First-principles data

- M-type hexaferrite Fe12O19Sr: B3LYP formation energy -1.89 eV per atom
- AuSr2Te (Cmcm, no. 63): r2SCAN+rVV10 plasma frequency 2.84 eV, rms Fermi velocity 4.90 ×10⁵ m/s, resistivity times mean free path 32.8 ×10⁻¹⁶ Ω m², lowest plasma frequency 0.83 eV, highest plasma frequency 3.65 eV, resistivity times mean free path along best axis 20.9 ×10⁻¹⁶ Ω m²
- BaF8Sr3 (Pm-3m, no. 221), for T = 300 K: r²SCAN frequency below which heat is carried in 100 nm grains (50%) 75 cm-1, frequency below which heat is carried in 100 nm grains (90%) 210 cm-1
- K2S3Sn (P-1, no. 2): r2SCAN + spin-orbit coupling valence spin splitting 0.00 meV, valence spin splitting coefficient α 0.00 eV Å, conduction spin splitting 0.00 meV, conduction spin splitting coefficient α 0.00 eV Å
- NbSn (Cmcm, no. 63): r²SCAN colour CIELAB (L*) 77, colour CIELAB (a*) 0.00, colour CIELAB (b*) 3, colour CIELAB (C*) 3
- Cs2NaZnF6 (Fm-3m): HSEsol calculated band gap 0.00 eV
- Li8N2Te (I4_1md, no. 109), Si_N, under the most favorable growth conditions for the defect: r2SCAN with HSE06 band edges (remark: further charges may be stable) formation energy with Fermi level at valence band top (charge +3) 0.64 eV, formation energy with Fermi level at valence band top (charge 0) 3.86 eV, formation energy with Fermi level at valence band top (charge -1) 5.86 eV
- FeHf2Ir (P4/mmm, no. 123): r²SCAN plasma frequency 4.61 eV, rms Fermi velocity 5.65 ×10⁵ m/s, resistivity times mean free path 13.7 ×10⁻¹⁶ Ω m², lowest plasma frequency 4.41 eV, highest plasma frequency 4.70 eV, resistivity times mean free path along best axis 13.0 ×10⁻¹⁶ Ω m²
- CdHgTe2(601) (Pbam, no. 55): r²SCAN surface energy 0.17 J/m²
- Ca6Ni2PdIn3 (Cmmm): PET-OMat-S (machine-learned potential) (remark: doubtful: it relaxed to a cell whose proportions differ from the given one's by over 8%) volume 24.7 Å³ per atom
- La2Pt4ScZn3 (P-4m2, no. 115): r²SCAN (remark: metallic, and in good metals electrons carry most of the heat) bulk over shear modulus 4.08, longitudinal sound speed 3.72 km/s, transverse sound speed 1.60 km/s, mean sound speed 1.81 km/s, Debye temperature 198 K, minimum lattice thermal conductivity 0.52 W/(m K)
- kyanite (Al2O5Si), for T = 300 K: r²SCAN cubic forces at classical thermal displacements percent of harmonic 11, four phonon percent of heat carrying phonons scattering 2, tunnelling percent of conductivity 4